First-principles data

- ZnBe3Se4 (P-43m, cubic): DFT-r2SCAN total magnetic moment 0.00 μB/formula unit
- Ba3SrO3 (P4/nmm, tetragonal): DFT-r2SCAN (remark: the magnetic order is undecided) total magnetic moment 0.09 μB/formula unit
- BaTi2As2O (P4/mmm, tetragonal): DFT-r2SCAN total magnetic moment 0.00 μB/formula unit
- MgSiF6 (Fm-3m): DFT-r2SCAN total magnetic moment 0.00 μB/formula unit
- SiOI2 (Pna21, orthorhombic): DFT-r2SCAN total magnetic moment 0.00 μB/formula unit
- La3Ti2N6 (I4/mmm, tetragonal): DFT-r2SCAN total magnetic moment 0.00 μB/formula unit
- MnRu4Ge3 (I4/mmm, tetragonal): WC total magnetic moment 0.00 μB/formula unit
- Ca4Bi6O13 (Amm2): DFT-r2SCAN total magnetic moment 0.00 μB/formula unit